First-principles data

When ZrCoSn [Pnma] is calculated with r2SCAN, the average Bader charge of Zr is 1.47 e, the average Bader charge of Co is -1.01 e and the average Bader charge of Sn is -0.46 e.

When C17H14ClNO5 [P-1] is calculated with r²SCAN+rVV10, the average Bader charge of C is 0.34 e, the average Bader charge of H is 0.12 e, the average Bader charge of O is -1.19 e, the average Bader charge of N is -1.34 e and the average Bader charge of Cl is -0.27 e.

We ran r2SCAN on Th6TcPb2 [P-62m] and found that its average Bader charge of Th is 0.82 e, its average Bader charge of Tc is -1.83 e and its average Bader charge of Pb is -1.54 e.

When Ca3Ir2As3 [Cmcm] is calculated with r2SCAN, the average Bader charge of Ca is 1.39 e, the average Bader charge of Ir is -1.08 e and the average Bader charge of As is -0.67 e.

When C6H18Cl2N2O2Zn [P21] is calculated with r²SCAN+rVV10, the average Bader charge of N is -0.56 e, the average Bader charge of H is 0.08 e, the average Bader charge of Zn is 1.25 e, the average Bader charge of C is 0.24 e, the average Bader charge of O is -0.77 e and the average Bader charge of Cl is -0.70 e.

When Nb3Mn8Ru [P3m1] is calculated with r2SCAN, the average Bader charge of Nb is 0.73 e, the average Bader charge of Mn is -0.16 e and the average Bader charge of Ru is -0.91 e.

When Nb2Ni3Al [P63/mmc] is calculated with r2SCAN, the average Bader charge of Nb is 0.86 e, the average Bader charge of Ni is -1.09 e and the average Bader charge of Al is 1.54 e.

When V6SiSb [Pm-3] is calculated with r2SCAN, the average Bader charge of V is 0.46 e, the average Bader charge of Si is -1.35 e and the average Bader charge of Sb is -1.43 e.